Compound	Symmetry	Theory	Result	expt.
Y5Ga2Bi2	Cmce	r²SCAN+rVV10	energy above hull 0.0 meV/atom; cohesive energy 4.56 eV/atom; states at Fermi level 0.26 per eV per atom; unenhanced Sommerfeld coefficient 5.58 mJ/(mol K²); density 6.78 g/cm³; formation energy with spin-orbit coupling -0.895 eV/atom	-
Sr4Nb3MoO12	Im-3m	r²SCAN+U	energy above hull 63 meV/atom; states at Fermi level 0.19 per eV per atom; unenhanced Sommerfeld coefficient 8.8 mJ/(mol K²); density 5.76 g/cm³	-
Fe2RhPt2	C2/m	r²SCAN	energy above hull 46 meV/atom; cohesive energy 5.47 eV/atom; states at Fermi level 0.58 per eV per atom; unenhanced Sommerfeld coefficient 6.90 mJ/(mol K²); density 14.31 g/cm³; formation energy with spin-orbit coupling -0.237 eV/atom	-
Sc3Cu4Si4	Immm	r²SCAN	energy above hull 70 meV/atom; cohesive energy 4.79 eV/atom; states at Fermi level 0.39 per eV per atom; unenhanced Sommerfeld coefficient 10.1 mJ/(mol K²); density 4.90 g/cm³	-
TiZn16	Cmcm	r²SCAN	energy above hull 0.0 meV/atom; cohesive energy 1.73 eV/atom; states at Fermi level 0.24 per eV per atom; unenhanced Sommerfeld coefficient 9.7 mJ/(mol K²); density 7.40 g/cm³	density 6.99 g/cm³ (X-ray density, X-ray diffraction)
La6NiRu2Cl3	C2/m	r²SCAN+rVV10	energy above hull 0.0 meV/atom; cohesive energy 5.16 eV/atom; states at Fermi level 0.36 per eV per atom; unenhanced Sommerfeld coefficient 10.1 mJ/(mol K²); density 6.12 g/cm³	-
Sr2Au	Pnnm	r²SCAN	energy above hull 2 meV/atom; cohesive energy 2.93 eV/atom; states at Fermi level 0.55 per eV per atom; unenhanced Sommerfeld coefficient 3.93 mJ/(mol K²); density 4.95 g/cm³; formation energy with spin-orbit coupling -0.588 eV/atom	-
Zr2S	Pnma	r²SCAN	energy above hull 34 meV/atom; cohesive energy 5.99 eV/atom; states at Fermi level 0.59 per eV per atom; unenhanced Sommerfeld coefficient 4.14 mJ/(mol K²); density 6.38 g/cm³	-
URe2	Cmcm	r²SCAN	energy above hull 0.0 meV/atom; cohesive energy 6.88 eV/atom; states at Fermi level 1.19 per eV per atom; unenhanced Sommerfeld coefficient 8.40 mJ/(mol K²); density 18.57 g/cm³; formation energy with spin-orbit coupling -0.077 eV/atom	-
Y2Ni4GaGe3	P-4m2	r²SCAN	energy above hull 0.0 meV/atom; cohesive energy 4.85 eV/atom; states at Fermi level 0.54 per eV per atom; unenhanced Sommerfeld coefficient 12.7 mJ/(mol K²); density 7.38 g/cm³	-
CoNi5As	P4/mmm	r²SCAN	energy above hull 65 meV/atom; cohesive energy 4.46 eV/atom; states at Fermi level 0.58 per eV per atom; unenhanced Sommerfeld coefficient 9.59 mJ/(mol K²); density 8.65 g/cm³	-
Sc3Mg3Pd2	P-62m	r²SCAN	energy above hull 6 meV/atom; cohesive energy 3.66 eV/atom; states at Fermi level 0.63 per eV per atom; unenhanced Sommerfeld coefficient 11.84 mJ/(mol K²); density 4.24 g/cm³	-
LiPuN2	I4_1/amd	r²SCAN	energy above hull 0.0 meV/atom; cohesive energy 4.70 eV/atom; states at Fermi level 0.30 per eV per atom; unenhanced Sommerfeld coefficient 2.88 mJ/(mol K²); density 8.96 g/cm³; formation energy with spin-orbit coupling -1.188 eV/atom	-
ZrPdPt2	P4/mmm	r²SCAN	energy above hull 0.0 meV/atom; cohesive energy 6.32 eV/atom; states at Fermi level 0.13 per eV per atom; unenhanced Sommerfeld coefficient 1.24 mJ/(mol K²); density 15.1 g/cm³; formation energy with spin-orbit coupling -1.014 eV/atom	-
ScGeTe4	Cmc21	r²SCAN+rVV10	energy above hull 52 meV/atom; cohesive energy 3.62 eV/atom; states at Fermi level 0.29 per eV per atom; unenhanced Sommerfeld coefficient 4.08 mJ/(mol K²); density 5.85 g/cm³; formation energy with spin-orbit coupling -0.572 eV/atom	-
MnTaSe4	C2/m	r²SCAN+rVV10	energy above hull 24 meV/atom; cohesive energy 4.56 eV/atom; states at Fermi level 0.29 per eV per atom; unenhanced Sommerfeld coefficient 4.14 mJ/(mol K²); density 6.80 g/cm³; formation energy with spin-orbit coupling -0.794 eV/atom	-
La2Pt6Si	P-3m1	r²SCAN	energy above hull 42 meV/atom; cohesive energy 6.26 eV/atom; states at Fermi level 0.36 per eV per atom; unenhanced Sommerfeld coefficient 7.65 mJ/(mol K²); density 14.53 g/cm³; formation energy with spin-orbit coupling -1.034 eV/atom	-
MgGa9Al2	P4/mmm	r²SCAN	energy above hull 112 meV/atom; cohesive energy 2.80 eV/atom; states at Fermi level 0.37 per eV per atom; unenhanced Sommerfeld coefficient 10.4 mJ/(mol K²); density 5.61 g/cm³	-
CoNi2Sb6	P-31m	r²SCAN	energy above hull 59 meV/atom; cohesive energy 3.38 eV/atom; states at Fermi level 0.28 per eV per atom; unenhanced Sommerfeld coefficient 5.94 mJ/(mol K²); density 8.05 g/cm³; formation energy with spin-orbit coupling -0.122 eV/atom	-
NaInGe	F-43m	r²SCAN	energy above hull 14 meV/atom; cohesive energy 2.66 eV/atom; states at Fermi level 0.011 per eV per atom; unenhanced Sommerfeld coefficient 0.09 mJ/(mol K²); density 4.86 g/cm³	-
ZrCrGe2	Pbam	r²SCAN	energy above hull 0.0 meV/atom; cohesive energy 4.72 eV/atom; states at Fermi level 0.55 per eV per atom; unenhanced Sommerfeld coefficient 5.20 mJ/(mol K²); density 7.22 g/cm³	-
Ca2Zn6Sn3	P-62m	r²SCAN	energy above hull 70 meV/atom; cohesive energy 2.35 eV/atom; states at Fermi level 0.21 per eV per atom; unenhanced Sommerfeld coefficient 5.6 mJ/(mol K²); density 5.78 g/cm³; formation energy with spin-orbit coupling -0.282 eV/atom	-
PdPt5Ga2	Pbam	r²SCAN	energy above hull 27 meV/atom; cohesive energy 5.23 eV/atom; states at Fermi level 0.79 per eV per atom; unenhanced Sommerfeld coefficient 14.88 mJ/(mol K²); density 17.04 g/cm³; formation energy with spin-orbit coupling -0.436 eV/atom	-
PtZn5	C2/m	r²SCAN	energy above hull 54 meV/atom; cohesive energy 2.44 eV/atom; states at Fermi level 0.22 per eV per atom; unenhanced Sommerfeld coefficient 3.12 mJ/(mol K²); density 10.34 g/cm³; formation energy with spin-orbit coupling -0.260 eV/atom	-
MgPd8Sb2	Immm	r²SCAN	energy above hull 8 meV/atom; cohesive energy 4.07 eV/atom; states at Fermi level 0.29 per eV per atom; unenhanced Sommerfeld coefficient 7.4 mJ/(mol K²); density 10.21 g/cm³; formation energy with spin-orbit coupling -0.462 eV/atom	-
Rh3Tl2S2	R-3m	r²SCAN	energy above hull 0.0 meV/atom; cohesive energy 4.18 eV/atom; states at Fermi level 0.58 per eV per atom; unenhanced Sommerfeld coefficient 9.52 mJ/(mol K²); density 9.87 g/cm³; formation energy with spin-orbit coupling -0.403 eV/atom	-
Zr2V2C3	C2/m	r²SCAN	energy above hull 82 meV/atom; cohesive energy 6.96 eV/atom; states at Fermi level 0.45 per eV per atom; unenhanced Sommerfeld coefficient 7.42 mJ/(mol K²); density 6.11 g/cm³	-
Ca5Zn2Al	I4/mcm	r²SCAN	energy above hull 0.0 meV/atom; cohesive energy 2.33 eV/atom; states at Fermi level 0.70 per eV per atom; unenhanced Sommerfeld coefficient 13.20 mJ/(mol K²); density 2.49 g/cm³	-
GdBe13	Fm-3c	r²SCAN	energy above hull 0.0 meV/atom; cohesive energy 4.00 eV/atom; states at Fermi level 0.17 per eV per atom; unenhanced Sommerfeld coefficient 5.7 mJ/(mol K²); density 3.42 g/cm³	density 3.363 g/cm³ (X-ray density)
Au4InBi2Sb	I4/mmm	r²SCAN+rVV10	energy above hull 63 meV/atom; cohesive energy 3.25 eV/atom; states at Fermi level 0.46 per eV per atom; unenhanced Sommerfeld coefficient 8.72 mJ/(mol K²); density 12.53 g/cm³; formation energy with spin-orbit coupling 0.012 eV/atom	-
Mg2VNi9	P4/mmm	r²SCAN	energy above hull 39 meV/atom; cohesive energy 4.28 eV/atom; states at Fermi level 0.52 per eV per atom; unenhanced Sommerfeld coefficient 14.8 mJ/(mol K²); density 7.62 g/cm³	-
Hf2ZnAl2	C2/m	r²SCAN	energy above hull 71 meV/atom; cohesive energy 4.66 eV/atom; states at Fermi level 0.51 per eV per atom; unenhanced Sommerfeld coefficient 6.00 mJ/(mol K²); density 8.85 g/cm³; formation energy with spin-orbit coupling -0.383 eV/atom	-